With DFT (LDA), we obtain for Y3AsBi2 [P-3m1] a unit cell volume of 162.2 Å³, a number of atoms in the cell of 6 and a volume per atom of 27.03 Å³.